- BiIrTe₆ (space group R-3): r²SCAN volume of the unit cell (hexagonal axes, Z = 3) 778.3 Å³
- Cs₃Au₃Sb₂ (space group R-3m): r²SCAN+rVV10 cell volume (hexagonal axes) 861.1 Å³, number of formula units Z 3
- MgCd2ZnSO3 (space group Pm): GGA-PBEsol cell volume V 124.7 Å³, number of formula units Z 1
- Pt₄Pd₃Al (space group I4/mmm): r²SCAN conventional cell volume (Z = 2) 237.5 Å³, volume per atom 14.84 Å³
- La2C (space group Fd-3m): r²SCAN unit cell volume (Z = 16) 1322 Å³
- Rb2CuAuCl6 (space group I4/mmm): r²SCAN+D3 volume of the conventional unit cell 515.6 Å³, number of formula units Z 2, volume per atom 25.78 Å³
- GeV₂O₆ (space group P-1): r²SCAN+U unit cell volume (9 atoms) 93.06 Å³, volume per atom 10.34 Å³
- AuNiCo₆In₄ (space group P3m1): r²SCAN volume of the conventional unit cell 177.8 Å³, number of atoms in the cell 12
- MnPtCoNi₅ (space group Pmmm): GGA-PBEsol unit cell volume (8 atoms) 90.06 Å³
- cubic Laves phase HfZn₂: GGA-PBEsol unit cell volume 378.9 Å³, number of formula units Z 8, volume per atom 15.79 Å³
- CaY₂GeO₆ (space group R-3): PBEsol+U conventional cell volume (hexagonal axes, Z = 3) 377.1 Å³
- MgAl₂TiO₆ (space group R3): BEEF-vdW unit-cell volume (hexagonal axes, 30 atoms) 287.2 Å³
- Cs5AuAs2 (space group R-3m): MACE-MPA-0 (machine-learned potential) unit-cell volume (hexagonal axes, Z = 3) 985.8 Å³, volume per atom 41.07 Å³
- AgMg2GaTe4 (space group I-42m): r²SCAN unit cell volume (Z = 2) 515.5 Å³
- Ca₄La₃YZn₄ (space group Cm): SevenNet-0 (machine-learned potential) volume of the unit cell 717.0 Å³, number of atoms in the cell 24
- CO₂ (space group P4₂/mnm): r²SCAN volume of the conventional unit cell (6 atoms) 55.17 Å³
- Rb₂PaNpO₆ (space group P4/mmm): r²SCAN unit cell volume 163.8 Å³, number of atoms in the cell 10
- cubic TiO₂ (space group Fm-3m): MACE-MPA-0 (machine-learned potential) unit cell volume 112.8 Å³, number of formula units Z 4, volume per atom 9.396 Å³
- BaAuCuZn (space group R3m): r²SCAN unit cell volume (hexagonal axes, Z = 3) 288.7 Å³
- InCrO₃ (space group R3c): r²SCAN+U unit-cell volume (hexagonal axes) 330.3 Å³, number of formula units Z 6, volume per atom 11.01 Å³
- wurtzite InAs (space group P6₃mc): GGA-PBE volume of the unit cell (Z = 2) 118.5 Å³
- YAlO₃ (space group Pnma): GGA-PBEsol unit cell volume 202.6 Å³, number of formula units Z 4
- BiZrO₄ (space group P-1): r²SCAN unit cell volume 318.5 Å³, number of atoms in the cell 24
- Fe2TiO5 (space group Cc): r²SCAN+U cell volume V 331.5 Å³, number of atoms in the cell 32
- Li2CdGeSe3Te (space group Cm): r²SCAN cell volume V 416.8 Å³, number of atoms in the cell 16
- NiHf₂ (space group Fm-3m): MACE-MPA-0 (machine-learned potential) unit cell volume 239.0 Å³, number of formula units Z 4
- KNaCdTe₂ (space group P3m1): HSEsol unit cell volume (Z = 1) 167.2 Å³
- ScZrSnC (space group P63mc): MACE-MPA-0 (machine-learned potential) unit cell volume (8 atoms) 144.0 Å³
- Ti₄MoCN₄ (space group R3m): GGA-PBE volume of the unit cell (hexagonal axes) 293.8 Å³, number of atoms in the cell 30
- AgInHfS₃ (space group Cmcm): GGA-PBEsol unit cell volume 536.9 Å³, number of atoms in the cell 24
- K₃CoO₄ (space group I-42m): r²SCAN+U cell volume V 288.0 Å³, number of formula units Z 2
- HfCu₅Al₄ (space group P4/mmm): GGA-PBEsol conventional cell volume (10 atoms) 135.3 Å³, volume per atom 13.53 Å³